Computed values

PBEsol run on Ba₃Mg₅Ge₄ (P4̄3m) finished: cell volume V = 349.7 Å³, number of atoms in the cell = 12
r²SCAN run on Ba2Ag2Te2Se (C2/m) finished: cell volume V (14 atoms) = 477.3 Å³
PBE+U run on Gd₃Ni₁₃C₂ (P6/mmm) finished: unit cell volume = 232.2 Å³, number of atoms in the cell = 18
r²SCAN run on Y₂PdSn₆ (Cmmm) finished: cell volume V (Z = 2) = 450.0 Å³